Simulation summary

crystal, space group, method, result
Ba4In2Se2S5, P4/mbm, r²SCAN+rVV10, volume of the conventional unit cell 740.2 Å³; number of formula units Z 2; volume per atom 28.47 Å³
rhombohedral PbSe, R3m, r²SCAN+rVV10, volume of the conventional unit cell (hexagonal axes) 583.6 Å³; number of formula units Z 9
orthorhombic AlGaPSb, Pmm2, DFT (PBEsol), volume of the conventional unit cell 97.13 Å³; number of atoms in the cell 4
cubic Pd, Fm-3m, DFT (PBEsol), volume of the conventional unit cell 58.19 Å³; number of atoms in the cell 4
monoclinic AgTa₅, P2/m, PET-OMat-S (machine-learned potential), volume of the conventional unit cell 108.7 Å³; number of formula units Z 1; volume per atom 18.12 Å³
rhombohedral Zn₅Mg₂S₇, R3m, MACE-MPA-0 (machine-learned potential), volume of the conventional unit cell (hexagonal axes) 884.9 Å³; number of atoms in the cell 42
Zn2GaNO2, Cmc21, r²SCAN-L, volume of the conventional unit cell (Z = 4) 284.9 Å³
orthorhombic AlSc₂N₃, Immm, SevenNet-0 (machine-learned potential), volume of the conventional unit cell 127.0 Å³; number of formula units Z 2; volume per atom 10.58 Å³